According to DFT-r2SCAN, the (110) surface of BeGeAsP (Cc, No. 9) (outermost layer half a layer of As, subsurface Be, from the bulk band edges) has a surface ionization energy of 4.89 eV.
At the DFT-HSE06 level, the (110) surface of Mg2VN3 (C2/c, No. 15) (outermost layer Mg, subsurface N and Mg, from the bulk band edges) shows a surface ionization energy of 3.71 eV.
At the DFT-r2SCAN level, the (010) surface of TlCuHfS3 (Cmcm, No. 63) (outermost layer Tl, subsurface 2 S, from the bulk band edges) shows a surface ionization energy of 4.07 eV.
At the DFT-r2SCAN level, a (010) slab of Cs4PtO4 (approximately 13 Å thick, indexed in the ordered unit cell, with S on the outermost O sites) shows an ionization energy of 3.70 eV.
At the r²SCAN+rVV10 level, the (112) surface of BaSnS3 (Pnma, No. 62) (outermost layer 2 S, subsurface 2 S and Sn, from the bulk band edges) shows a surface ionization energy of 5.54 eV.
At the r²SCAN+rVV10 level, the (010) surface of C18H12CuKN2O2 (P-1, No. 2) (outermost layer H, subsurface H (out of CH), half a layer of H, C, half a layer of C, C (out of C2H), half a layer of C, half a layer of C, H, CH (out of C2H), half a layer of C, H, N, half a layer of H, C (out of CH), H, 2 C, C and H, from the bulk band edges) shows a surface ionization energy of 3.66 eV.
At the DFT-r2SCAN level, the (130) surface of Sr2La2O5 (Cmcm, No. 63) shows a surface ionization energy of 3.61 eV.
At the r²SCAN+U+rVV10 level, the (010) surface of BiCuO2 (C2/c) shows a surface ionization energy of 4.25 eV.